Calculated properties

| Compound | Symmetry | Method | avg. Bader charge (Mg) [e] | avg. Bader charge (Fe) [e] | avg. Bader charge (Rh) [e] | avg. Bader charge (Al) [e] |
|---|---|---|---|---|---|---|
| MgFeRh4Al2 | P4/mmm | r²SCAN | 1.61 | 0.73 | -1.55 | 1.92 |